compound & space group & method & unit-cell volume [Å³] & number of atoms in the cell \\
\hline
MgNi2Al & Fm-3m & DFT-HSE06 & 201.6 & 16 \\